Computed values

ZnVBr₄ [C2/m] was studied in DFT (LDA) (remark: not the ground state), where its electron effective mass equals 0.55 m0.
Within DFT (r2SCAN), Cd₄LiF₁₀ [C2/m] is found to have an electron effective mass of 43.00 m0.
HfIn₂Br₂I₄ [C2/m] (+1.5% (100) biaxial strain) was studied in DFT-PBEsol, where its electron effective mass equals 0.95 m0.
Within r²SCAN+rVV10, PdS₂Br₆ [P1̄] (under an applied pressure of 8 GPa) is found to have an electron effective mass of 0.41 m0.
Be₂ZnTe₃ [Cmc2₁] was studied in HSE06 with spin-orbit coupling where it matters, over all directions, where its electron effective mass equals 0.46 m0.
Within DFT (r2SCAN), LiCaCoH6 [F-43m] is found to have an electron effective mass of 0.72 m0.
Ag2Cu2TiSe4 [I-42m] was studied in DFT (r2SCAN), where its electron effective mass equals 1.27 m0.
Ga7N2P5 [I-4m2] (+1.5% uniaxial strain along [001]) was studied in DFT (r2SCAN), where its electron effective mass equals 0.12 m0.
TaCuO₃ [R3̄c] was studied in HSE06 with spin-orbit coupling where it matters, over all directions, where its electron effective mass equals 0.62 m0.
Sr₅PoSe₄ [I4/m] was studied in r²SCAN+rVV10, where its electron effective mass equals 0.39 m0.
Within r²SCAN+rVV10, CsTl2TmCl6 [R3] is found to have an electron effective mass of 1.00 m0.
Within DFT (LDA), Ca2Zn3Se5 [R3m] is found to have an electron effective mass of 0.15 m0.
Within mTASK, SrTlAlTeSe3 [Aem2] is found to have an electron effective mass of 0.17 m0.
Cd3GeS3Te [Amm2] (-4.5% biaxial strain in the (001) plane) was studied in hybrid DFT (HSE06), where its electron effective mass equals 0.34 m0.
Within r²SCAN+rVV10, C₁₀O₁₀Tc₂ [C2/c] (remark: doubtful) is found to have an electron effective mass of 2.27 m0.
Ge₂Bi₂S₂Te₃ [R3m] was studied in OFR2, where its electron effective mass equals 0.24 m0.